First-principles data

HSE06+TS run on tellurium dibromide (TeBr2) in #1, scheme: MBD, parts: chains finished: HSE06+TS chain binding energy = 111 meV/Å